First-principles data

formula, space group, case, theory, remark, result
monoclinic SrMoO4, P21/c, "fluorine-on-oxygen substitution, 4e site (0.34, 0.6, 0.01)", r2SCAN with HSE06 band edges, further charges may be stable, number of unpaired electrons in the +1 charge state 0.00; number of unpaired electrons in the 0 charge state 1
ε-Ag2V4O11, -, "nitrogen-on-oxygen substitution, lattice site 4i, frac. coords [0.32, 0, 0.36]", r2SCAN with HSE06 band edges, further charges may be stable, number of unpaired electrons in the +2 charge state 1; number of unpaired electrons in the -1 charge state 0.00
tetragonal CdIn2GeAs4, I-42m, arsenic monovacancy, r2SCAN+rVV10 with HSE06 band edges, -, number of unpaired electrons in the +1 charge state 0.00; number of unpaired electrons in the 0 charge state 1; number of unpaired electrons in the -1 charge state 0.00
tetragonal Y2Hf2O5Se2, I4/mmm, yttrium monovacancy, r2SCAN with HSE06 band edges, -, number of unpaired electrons in the -2 charge state 1; number of unpaired electrons in the -3 charge state 0.00
orthorhombic Li3BS3, Pnma, "phosphorus-on-sulfur substitution, 4c site (0.3, 0.25, 0.16)", r2SCAN with HSE06 band edges, -, number of unpaired electrons in the +2 charge state 1; number of unpaired electrons in the +1 charge state 0.00; number of unpaired electrons in the 0 charge state 1; number of unpaired electrons in the -1 charge state 0.00
monoclinic K2Si2O5, Cc, "fluorine-on-oxygen substitution, Wyckoff position 4a (0.4, 0.08, 0.22)", r2SCAN with HSE06 band edges, -, number of unpaired electrons in the +1 charge state 0.00; number of unpaired electrons in the 0 charge state 1; number of unpaired electrons in the -1 charge state 0.00
rhombohedral Sr2Zr7O16, R-3, "nitrogen-on-oxygen substitution, 6c site (0, 0, 0.43)", r2SCAN with HSE06 band edges, further charges may be stable, number of unpaired electrons in the +3 charge state 0.00; number of unpaired electrons in the +2 charge state 1; number of unpaired electrons in the +1 charge state 0.00; number of unpaired electrons in the -1 charge state 0.00
Cu6As4S9, P1, "As vacancy, site 1a at 0.26 0.75 1.0", r2SCAN with HSE06 band edges, further charges may be stable, number of unpaired electrons in the +1 charge state 0.00; number of unpaired electrons in the -1 charge state 0.00; number of unpaired electrons in the -2 charge state 1; number of unpaired electrons in the -3 charge state 0.00
ZB InAs, -, cobalt interstitial, r2SCAN+rVV10 with HSE06 band edges, further charges may be stable, number of unpaired electrons in the +2 charge state 3; number of unpaired electrons in the +1 charge state 2
orthorhombic BaB2Se4, Cccm, "nitrogen-on-selenium substitution, at fractional coordinates (0.25, 0.89, 0), position 8l", r2SCAN+rVV10 with HSE06 band edges, -, number of unpaired electrons in the +1 charge state 0.00; number of unpaired electrons in the 0 charge state 1; number of unpaired electrons in the -1 charge state 0.00
Na2PdO2, Immm, Mg on Na's site, r2SCAN with HSE06 band edges, further charges may be stable, number of unpaired electrons in the +1 charge state 0.00; number of unpaired electrons in the 0 charge state 1
orthorhombic CaIn2S4, Cccm, indium antisite on the calcium site, r2SCAN with HSE06 band edges, -, number of unpaired electrons in the +1 charge state 0.00; number of unpaired electrons in the 0 charge state 1; number of unpaired electrons in the -1 charge state 0.00
anatase TiO2, I41/amd, lithium-on-titanium substitution, r2SCAN with HSE06 band edges, -, number of unpaired electrons in the +2 charge state 1; number of unpaired electrons in the 0 charge state 1; number of unpaired electrons in the -1 charge state 0.00; number of unpaired electrons in the -3 charge state 0.00
orthorhombic Mg3MoN4, Pmn21, "aluminum-on-magnesium substitution, 4b position, fractional coordinates 0.25, 0.33, 0.5", r2SCAN with HSE06 band edges, further charges may be stable, number of unpaired electrons in the +1 charge state 0.00; number of unpaired electrons in the 0 charge state 1
tetragonal SrTiO3, I4/mcm, "nitrogen-on-oxygen substitution, Wyckoff position 4a (0, 0, 0.25)", r2SCAN with HSE06 band edges, "By its imaginary polar vibration the perfect crystal would distort at 0 K, and these numbers are for the undistorted form", number of unpaired electrons in the +3 charge state 2; number of unpaired electrons in the +2 charge state 1; number of unpaired electrons in the +1 charge state 0.00; number of unpaired electrons in the -1 charge state 0.00
tetragonal LiScO2, I41/amd, chlorine-on-oxygen substitution, r2SCAN with HSE06 band edges, further charges may be stable, number of unpaired electrons in the +1 charge state 0.00; number of unpaired electrons in the 0 charge state 1
monoclinic Sr3B6O11F2, P21, "sulfur-on-fluorine substitution, Wyckoff position 2a (0.37, 0.92, 0.39)", r2SCAN with HSE06 band edges, -, number of unpaired electrons in the +3 charge state 0.00; number of unpaired electrons in the +2 charge state 1; number of unpaired electrons in the +1 charge state 0.00; number of unpaired electrons in the 0 charge state 1; number of unpaired electrons in the -1 charge state 0.00
orthorhombic Y2TeSe2, Immm, tellurium antisite on the selenium site, r2SCAN+rVV10 with HSE06 band edges, -, number of unpaired electrons in the +1 charge state 1; number of unpaired electrons in the 0 charge state 0.00
monoclinic CsCdAsSe3, P21/c, "selenium monovacancy, 4e site (0.21, 0.11, 0.47)", r2SCAN+rVV10 with HSE06 band edges, further charges may be stable, number of unpaired electrons in the +2 charge state 0.00; number of unpaired electrons in the +1 charge state 1; number of unpaired electrons in the 0 charge state 0.00
monoclinic La2GaN3, C2/c, native lanthanum interstitial, r2SCAN with HSE06 band edges, further charges may be stable, number of unpaired electrons in the +3 charge state 0.00; number of unpaired electrons in the +2 charge state 1
Mg2TeSe, P3m1, interstitial Se, r2SCAN+rVV10 with HSE06 band edges, -, number of unpaired electrons in the +1 charge state 1; number of unpaired electrons in the 0 charge state 0.00; number of unpaired electrons in the -2 charge state 0.00
α-Si3N4, P31c, "carbon-on-silicon substitution, 6c site (0.08, 0.51, 0)", r2SCAN with HSE06 band edges, -, number of unpaired electrons in the 0 charge state 0.00; number of unpaired electrons in the -1 charge state 1; number of unpaired electrons in the -2 charge state 0.00
monoclinic Sc2Se3, C2/m, "arsenic-on-selenium substitution, 8j site at (0.25, 0.34, 0.76)", r2SCAN with HSE06 band edges, -, number of unpaired electrons in the +1 charge state 2; number of unpaired electrons in the 0 charge state 1; number of unpaired electrons in the -1 charge state 0.00
orthorhombic Cu3NbSe2S2, Cmm2, "niobium antisite on the copper site, Wyckoff position 2a (0, 0, 0)", r2SCAN with HSE06 band edges, -, number of unpaired electrons in the +2 charge state 0.00; number of unpaired electrons in the +1 charge state 1; number of unpaired electrons in the -1 charge state 1
orthorhombic Be2PN3, Cmc21, lithium-on-beryllium substitution, r2SCAN with HSE06 band edges, further charges may be stable, number of unpaired electrons in the 0 charge state 1; number of unpaired electrons in the -1 charge state 0.00
orthorhombic Ca4MgSi2N6, Fddd, silicon monovacancy, r2SCAN with HSE06 band edges, -, number of unpaired electrons in the -4 charge state 0.00
rhombohedral Ba2NdSbO6, R-3, tungsten-on-antimony substitution, r2SCAN with HSE06 band edges, further charges may be stable, number of unpaired electrons in the +1 charge state 0.00; number of unpaired electrons in the 0 charge state 1; number of unpaired electrons in the -1 charge state 2
tetragonal Sr2ZnSi2O7, P-421m, lithium-on-strontium substitution, r2SCAN with HSE06 band edges, further charges may be stable, number of unpaired electrons in the 0 charge state 1; number of unpaired electrons in the -1 charge state 0.00
tetragonal SrZrO3, I4/mcm, Li on Sr's site, r2SCAN with HSE06 band edges, "further charges may be stable; The perfect crystal gains by a distortion that a defect or a carrier set off in another calculation, so it is probably unstable at 0 K, and these numbers are for the undistorted form", number of unpaired electrons in the +1 charge state 0.00; number of unpaired electrons in the 0 charge state 1; number of unpaired electrons in the -1 charge state 0.00
triclinic Ba4La3F17, P1, "barium monovacancy, Wyckoff position 1a (0.04, 0.63, 0.79)", r2SCAN with HSE06 band edges, further charges may be stable, number of unpaired electrons in the -1 charge state 1; number of unpaired electrons in the -2 charge state 0.00
monoclinic Tl3Cu3Ta2S8, C2, manganese-on-tantalum substitution, r2SCAN+rVV10 with HSE06 band edges, -, number of unpaired electrons in the 0 charge state 2; number of unpaired electrons in the -1 charge state 3; number of unpaired electrons in the -2 charge state 4; number of unpaired electrons in the -3 charge state 5
I-Cu2WS4, I-42m, copper monovacancy, r2SCAN+rVV10 with HSE06 band edges, -, number of unpaired electrons in the 0 charge state 1; number of unpaired electrons in the -1 charge state 0.00